DFT results

With PET-OMat-S (machine-learned potential), we obtain for cubic Ag3La3Sb4 (I-43d, cubic) a unit cell volume of 1077 Å³, a number of formula units Z of 4 and a volume per atom of 26.92 Å³. With DFT (PBEsol), we obtain for orthorhombic Cu8PdNi3Si4 (Immm, orthorhombic) a unit cell volume (32 atoms) of 365.9 Å³.